First-principles data

r²SCAN with spin–orbit coupling gives ZrCo4Pt (F-43m) a spin magnetisation of 1.00 T.
r²SCAN+rVV10 shifted to the HSE06 gap gives RaPdCl5 (Immm) an onset of direct absorption at 10 per μm of 1.59 eV and an efficiency of an ideal solar cell 0.5 μm thick by direct absorption of 26.6 %.
HISS predicts that ZrSnO4 (Cmmm) has a calculated smallest direct gap of 4.859 eV.
r²SCAN+rVV10 predicts that titanium dioxide (101) (I41/amd) deposited on trigonal lanthanum oxide (0001) has a work of separation of 1.71 J/m², a shortest distance across of 1.82 Å and an interface dipole of 1.66 eV.
r²SCAN with spin–orbit coupling predicts that K2Tl2SnCl6 (C2/m) has a valence spin splitting of 0.00 meV, a valence spin splitting coefficient α of 0.00 eV Å, a conduction spin splitting of 0.00 meV and a conduction spin splitting coefficient α of 0.00 eV Å.
DFT-r2SCAN predicts that Zr2FeSb (P21/m) has a resistivity times mean free path along worst axis of 45.9 ×10⁻¹⁶ Ω m².
DFT-r2SCAN gives Ag2ScF6 (Pnnm) a spin polarisation of current of -100 %.
r²SCAN+rVV10 predicts that La6As2P3Te (C2/m) has a states at the Fermi level of 0.21 per eV per atom.
r²SCAN+rVV10 predicts that Ac4Si2PO8Cl (P21/m) has a shear modulus of 44 GPa and a Young's modulus of 113 GPa.
DFT-r2SCAN gives ScVFe2 (P4/mmm) a shear modulus of 55.9 GPa, a Young's modulus of 140 GPa, a Poisson ratio of 0.25, a density of 5.92 g/cm³, a hydrostatic bulk modulus of 95.3 GPa and a universal anisotropy index of 0.03.
DFT-r2SCAN gives Ni4Zn3Ga2 (C2/m) (remark: metallic, and in good metals electrons carry most of the heat) a bulk over shear modulus of 2.80, a longitudinal sound speed of 5.19 km/s, a transverse sound speed of 2.55 km/s, a mean sound speed of 2.87 km/s, a Debye temperature of 373 K and a minimum lattice thermal conductivity of 1.1 W/(m K).
DFT-PBEsol predicts that Sc2HfPd (P4/mmm) has a lowest optical phonon at the zone centre (negative if imaginary) of 102.3 cm⁻¹, a resistivity from phonons at 300 K (in the basal plane) of 35.20 μΩ cm, a resistivity from phonons at 300 K (along c) of 73.90 μΩ cm, an electron-phonon coupling constant λ of 0.832 and an electrons' mean free path at 300 K of 2.846 nm.
DFT (LDA) predicts that Ag2NiPbO4 (P2/m) (remark: not the ground state) has a magnetic moment of 0.24 μB per atom.
r²SCAN+rVV10 predicts that SbS2 (C2/m) has an elastic constant (C11) of 68.7 GPa, an elastic constant (C12) of 29.9 GPa, an elastic constant (C13) of 12.7 GPa, an elastic constant (C22) of 80.0 GPa, an elastic constant (C23) of 15.8 GPa and an elastic constant (C33) of 54.1 GPa.
DFT-r2SCAN predicts that Nb4GeC2Sb (P-6m2) has a states at Fermi level with spin-orbit coupling of 0.55 per eV per atom.
DFT-r2SCAN gives Y2Ni3ZnSi4 (P-4m2) a shear modulus of 75.9 GPa, a Young's modulus of 192 GPa, a Poisson ratio of 0.27, a density of 5.84 g/cm³, a hydrostatic bulk modulus of 138 GPa and a universal anisotropy index of 0.29.